Calculated properties

Task: estimate the r2SCAN + spin-orbit coupling result for Sr5Te4Se (space group I4/mmm).
Answer: SOC-induced valence-band spin splitting 0.00 meV, spin-splitting parameter α of the valence band 0.00 eV Å, spin splitting of the conduction band 0.00 meV and conduction-band spin-splitting coefficient α 0.00 eV Å